Q: What does r2SCAN+rVV10 give for vanadium phosphide (10-10) on a lutetium pyrosilicate (110) substrate?
A: The shortest nearest-neighbor distance across the interface is 1.74 angstrom and the interface dipole is 0.926 eV.

Task: estimate the r2SCAN+rVV10 result for LaCu2(10-11) on a NaInS2(10-14) substrate.
Answer: shortest nearest-neighbor distance across the interface 2.29 angstrom and interface dipole -0.62 eV